Computed values

r2SCAN+rVV10 predicts that InGeI3 in R-3 has a volume of the conventional unit cell (hexagonal axes, 30 atoms) of 1177 Å³.

DFT-r2SCAN predicts that YAsS in #129 has a volume of the conventional unit cell (6 atoms) of 124.0 Å³.

r2SCANh gives Li₃InNb₈O₂₂ in #1 a volume of the conventional unit cell (Z = 1) of 414.5 Å³.

PET-OMat-S (machine-learned potential) gives Ge4SSe3 in Cmmm a volume of the unit cell of 353.4 Å³, a number of formula units Z of 2 and a volume per atom of 22.09 Å³.

r2SCAN+rVV10 predicts that TeS7 in P21/c has a unit cell volume of 899.8 Å³ and a number of atoms in the cell of 32.

r2SCAN0 predicts that Ag2GeS3 in Cc has a unit cell volume of 533.3 Å³ and a number of formula units Z of 4.

r2SCAN+rVV10 gives MgPdTe in F-43m a cell volume V of 254.3 Å³ and a number of atoms in the cell of 12.

DFT-PBEsol gives zinc-blende ZnSe in #216 a volume of the unit cell of 178.8 Å³ and a number of atoms in the cell of 8.

DFT-PBE predicts that W2GeSi3 in Cm has a volume of the conventional unit cell of 169.6 Å³, a number of atoms in the cell of 12 and a volume per atom of 14.13 Å³.

DFT-PBEsol gives NiCo₂Si₆ in #71 a volume of the conventional unit cell (Z = 2) of 226.7 Å³.

DFT (LDA) predicts that Ti₅Mg₃ in #65 has a unit cell volume (16 atoms) of 276.5 Å³.

DFT (LDA) predicts that rock-salt SnTe in #225 has a cell volume of 242.7 Å³ and a number of atoms in the cell of 8.